Calculated properties

Crystal & Space group & Theory & Remark & Result \\
\hline
ZrSeS & Pnma & r²SCAN+D3 & - & net moment per formula unit 0.00 μB \\
V16SbSe15 & Cm & r2SCAN & - & net magnetic moment 0.00 μB per formula unit \\
Mg$_2$Rh$_3$Bi & No. 164 & r2SCAN & - & net magnetic moment per formula unit 0.00 μB \\
CaIrO$_4$ & No. 4 & r2SCAN & - & total spin moment 0.00 μB per formula unit \\
SrCdGeS$_4$ & No. 40 & r2SCAN & - & total spin moment 0.00 μB per formula unit \\
MgCu2-type TmPt$_2$ & - & BEEF-vdW & 4f moments left out & total spin moment 0.00 μB per formula unit \\
In$_2$SnS$_5$ & No. 2 & r²SCAN+rVV10 & - & net moment 0.00 μB per formula unit \\
CuTi$_2$Te$_4$ & No. 227 & r²SCAN+rVV10 & - & net magnetic moment 1.1 μB/formula unit \\